Calculated properties

crystal; symmetry; system; method; result
Zr4CN3; Pm-3m; neutral C vacancy, C-rich; r2SCAN; "ΔEf without atomic relaxation 1.73 eV; total moment difference (final − initial) 0.0 μB"
Sc3RuC4; Immm; neutral C vacancy, C-rich; r2SCAN; "ΔEf without atomic relaxation 1.94 eV; total moment difference (final − initial) 0.0 μB"
ZnBe2Se3; Cc; neutral Zn vacancy, Zn-rich; r2SCAN; ΔEf without atomic relaxation 3.90 eV
Ba20Ga5Ir7O44; Pm, no. 6; neutral vacancy on the O sublattice (VO), Wyckoff position 1a at (0.01, 0, 0.58), O-rich limit; r2SCAN; ΔEf without atomic relaxation 4.30 eV
Lu6WO12; R-3; neutral O vacancy, site 18f at 0.03 0.18 0.89, O-rich; r2SCAN; "ΔEf without atomic relaxation 6.64 eV; total moment difference (final − initial) 0.0 μB"
Mg2Ga; P-62c; neutral Ga vacancy, site 2b at 0 0 0.25, Ga-rich; r2SCAN; ΔEf without atomic relaxation 1.18 eV
C4H4O2N2; P-1, no. 2; neutral vacancy on the N sublattice (VN), 2i site at (0.26, 0.95, 0.67), N-rich conditions; r2SCAN+rVV10; "ΔEf without atomic relaxation 3.89 eV; total moment difference (final − initial) 1 μB"
CrO2; Pnma, no. 62; neutral vacancy on the O sublattice (VO), Wyckoff position 4c at (0.46, 0.25, 0.3), O-rich limit; r2SCAN+U; "ΔEf without atomic relaxation 2.92 eV; total moment difference (final − initial) 2 μB"